Calculated properties

| Compound | Space group | Method | Percent change in lattice parameter a per 1% change in volume | Percent change in lattice parameter c per 1% change in volume |
|---|---|---|---|---|
| chalcopyrite SnZnP2 | I-42d | DFT-r2SCAN | 0.34 | 0.32 |